Simulation summary

film of ZnTe(110) on TeO₂(101); r2SCAN+rVV10 with HSE06 band edges; valence band lineup (ZnTe measured from TeO₂): 2.30 eV; conduction band lineup (ZnTe measured from TeO₂): 0.207 eV